compound  symmetry  case  theory  result
Pa2Fe2Ge2C  C2/m, no. 12  -  r2SCAN  heat of formation -0.39 eV/atom
HfSn2GeO8  Cmmm, no. 65  -  LDA  harmonic mean of the directional hole effective masses 1.601 m0
yttrium zirconium nitride (YZr2N3)  I4/mmm, no. 139  -  r2SCAN  unscreened Drude ħω_p 6.29 eV; lowest unscreened intraband plasma energy over electric-field directions 5.33 eV; lowest bulk plasmon energy 2.56 eV; above-plasmon transparency window width 0.17 eV; LSPR quality factor −ε′/ε″ (λ = 633 nm) 4.2; fraction of incident sunlight absorbed by an opaque specimen 26 %
Tb(SeO3)Cl  Pnma, no. 62  -  r2SCAN  effective mass of electrons 3.80 m0
cubic ZrIr3 (100)/cubic MgS (100) junction  -  -  r2SCAN+rVV10  smallest cross-interface atomic separation 2.46 angstrom; interface dipole potential 2.06 eV
Ag4Al3 intermetallic  P-1, no. 2  -  r2SCAN  average Ag Bader charge -0.63 e; average Al Bader charge 0.84 e
calcium lead manganese bromide (CaPbMnBr6)  P-31c, no. 163  -  HSE06  magnitude of the largest Mn magnetic moment within atomic spheres 4.56 Bohr magnetons
titanium tungsten germanide (TiWGe)  I4mm, no. 107  -  optB88-vdW  density of electronic states g(E) within roughly 0.2 eV on either side of the Fermi level 0.456 states/eV per atom; mean Fermi velocity ⟨vF⟩ 3.144 10⁵ m/s; arithmetic mean of the Voigt and Reuss shear moduli 93.69 GPa; Hill Young's modulus EH 240.2 GPa; C11 287.5 GPa; C12 133.6 GPa
In3RhO6  Ia-3  (111) surface  r2SCAN  surface ionization energy 5.06 eV
tin niobium selenide (SnNbSe2)  P63/mmc, no. 194  -  r2SCAN  CIELAB lightness L* 70; redness (a*) 4; CIELAB yellow-blue coordinate b* -3; C* 5
Li4SBr2  P4122, no. 91  -  r2SCAN  effective mass of electrons 0.43 m0
cesium tungsten hydride (Cs3WH7)  Fmm2, no. 42  -  r2SCAN  magnetization M 0.00 μ_B/atom